MgV6O5F19 (P1)
functional: r2SCAN+U+rVV10
volume of the unit cell: 384.4 Å³
number of formula units Z: 1

ReW$_{2}$TaP$_{4}$ (P$\bar{6}$m2)
functional: PBEsol
volume of the unit cell (Z = 1): 115.5 Å³
volume per atom: 14.44 Å³

CrCaN$_{2}$ (Fdd2)
functional: r2SCAN
volume of the unit cell (32 atoms): 411.8 Å³

Ag$_{2}$RbCsS$_{6}$ (C2)
functional: LDA
volume of the unit cell: 490.1 Å³
number of atoms in the cell: 20

Mo$_{2}$Nb$_{5}$Ta$_{5}$ (C2/m)
functional: r2SCAN
volume of the unit cell: 421.4 Å³
number of formula units Z: 2

ZrCu$_{2}$S$_{3}$ (P2$_{1}$/m)
functional: rVV10
volume of the unit cell (Z = 2): 236.4 Å³

ordered HfGa$_{0.5}$Al$_{2.5}$ (Pbam)
functional: r2SCAN
volume of the unit cell: 267.2 Å³
number of atoms in the cell: 16
volume per atom: 16.70 Å³

AlB2-type WB$_{2}$ (P6/mmm)
functional: optB88-vdW
volume of the unit cell: 26.98 Å³
number of atoms in the cell: 3

SrRbSbCl$_{6}$ (P312)
functional: MS-B86bl
volume of the unit cell (Z = 1): 356.8 Å³

SnAl$_{2}$BaO$_{6}$ (P4/mmm)
functional: rigid-ion Morse (force field)
volume of the unit cell: 107.5 Å³
number of formula units Z: 1

ZnPd$_{5}$ (P$\bar{6}$2m)
functional: r2SCAN
volume of the unit cell (Z = 1): 88.20 Å³
volume per atom: 14.70 Å³

SnSi$_{2}$O$_{6}$ (C2)
functional: PBE
volume of the unit cell (Z = 2): 267.4 Å³

GdCs$_{5}$Te$_{4}$ (I$\bar{4}$)
functional: PBE
volume of the unit cell (Z = 2): 1286 Å³

GaPtCa (Pnma)
functional: PET-OMat-S (machine-learned potential)
volume of the unit cell (Z = 4): 244.8 Å³
volume per atom: 20.40 Å³

FeCaSrN$_{2}$ (C2/m)
functional: HSE06
volume of the unit cell (20 atoms): 362.2 Å³

NbTi$_{5}$C$_{3}$N$_{3}$ (Cm)
functional: PBEsol
volume of the unit cell (24 atoms): 235.6 Å³

SiO$_{2}$ (Cc)
functional: r2SCAN
volume of the unit cell: 360.2 Å³
number of formula units Z: 8
volume per atom: 15.01 Å³

Sn$_{3}$Ti$_{5}$ (P6$_{3}$/mcm)
functional: PBE
volume of the unit cell: 307.7 Å³
number of atoms in the cell: 16

Cr2Nb2C3Si (P3m1)
functional: SevenNet-0 (machine-learned potential)
volume of the unit cell: 179.9 Å³
number of formula units Z: 2
volume per atom: 11.24 Å³

AlBP$_{2}$ (R3m)
functional: PBE
volume of the unit cell (hexagonal axes, Z = 3): 194.2 Å³

10H-SiC (P3m1)
functional: Vashishta (force field)
volume of the unit cell: 206.1 Å³
number of formula units Z: 10

cubic perovskite CdCsBr$_{3}$ (Pm$\bar{3}$m)
functional: r2SCAN+rVV10
volume of the unit cell: 165.8 Å³
number of atoms in the cell: 5
volume per atom: 33.16 Å³

Z-phase CrTaN (P4/nmm)
functional: HSE06
volume of the unit cell (Z = 2): 65.34 Å³

PtGe$_{3}$S$_{4}$Se$_{2}$Te$_{2}$ (P1)
functional: PET-OMat-S+D3(BJ) (machine-learned potential)
volume of the unit cell: 258.8 Å³
number of formula units Z: 1